Within PET-MAD-S 1.6 (machine-learned potential), Ga₅Al₃As₈ in P3m1 (38% unlike-species pairs, P3m1 ordering) is found to have an E_rel (reference: P3m1 ordering, 25% unlike pairs) of 0.351 meV per atom.